Simulation summary

crystal, space group, theory, remark, result
I₆Li₃Lu, C2, r²SCAN+rVV10, -, net moment per formula unit 0.00 μB
Ba2CdS3, Cmc21, r²SCAN+rVV10, -, total spin moment 0.00 μB/formula unit
GaMn₄Nb₄Ni₄Tl₃, P4̄3m, LDA, not the ground state, magnetic moment 0.00 μB/formula unit
Rh₂SiTm, Cmcm, r2SCAN, 4f moments left out, total magnetic moment 0.00 μB per formula unit
CaCu4Zn8, I4/mmm, r2SCAN, -, net moment per formula unit 0.00 μB
Co₈MoTi₂W, P3m1, r²SCAN+rVV10, doubtful; another spin order may be lower, total spin moment per formula unit 11.42 μB
Ca₃FeGe₃Mn₂, Cmme, r2SCAN, -, magnetic moment 0.00 μB per formula unit
Co₄IrTi, F4̄3m, PBEsol, -, magnetic moment 5.90 μB per formula unit
L12 scandium trialuminide, Pm3̄m, r2SCAN, -, magnetic moment per formula unit 0.00 μB
Se3Br2, C2/m, rev-vdW-DF2, -, total spin moment 0.00 μB/formula unit
F₆LiMn₂, P4₂/mnm, PBE, -, total magnetic moment 9.0 μB per formula unit
TiPdSi, Pnma, r2SCAN, -, net magnetic moment 0.00 μB per formula unit